* hexagonal WC in P-6m2: r²SCAN+rVV10 unit cell volume 20.72 Å³, number of atoms in the cell 2, volume per atom 10.36 Å³
* GaAlO3 in Cm: DFT (PBEsol) unit cell volume 199.8 Å³, number of formula units Z 4
* Cd2SSe in C2/m: hybrid DFT (HSE06) unit cell volume 173.1 Å³, number of atoms in the cell 8
* monoclinic Ba2 Si1 Te4 in P21/m, monoclinic: DFT (r2SCAN) unit cell volume 535.1 Å³, number of atoms in the cell 14
* tetragonal TiH2 (titanium hydride) in P42/mnm, tetragonal: DFT (r2SCAN) unit cell volume (Z = 2) 48.95 Å³
* monoclinic Cd5 Pb1 S3 Se2 Te1 in Cm, monoclinic: DFT (PBEsol) unit cell volume 691.9 Å³, number of atoms in the cell 24
* NaBaCoH6 in F-43m: DFT (PBEsol) unit cell volume (Z = 4) 424.8 Å³, volume per atom 11.80 Å³
* half-Heusler titanium nickel tin: hybrid DFT (HSE06) unit cell volume (Z = 4) 203.6 Å³
* orthorhombic Bi1 Ca12 O3 P2 Sb3 in Fmm2, orthorhombic: SevenNet-0+D3(BJ) (machine-learned potential) unit cell volume (84 atoms) 2010 Å³
* hexagonal LiMnO4·3H2O in P63mc, hexagonal: r²SCAN+rVV10 unit cell volume 261.9 Å³, number of formula units Z 2
* trigonal Cu1 In2 in P-3m1, trigonal: DFT (PBE) unit cell volume (Z = 1) 64.16 Å³, volume per atom 21.39 Å³
* orthorhombic As2O3 (arsenic trioxide) in P212121, orthorhombic: r²SCAN+D4 unit cell volume 332.0 Å³, number of atoms in the cell 20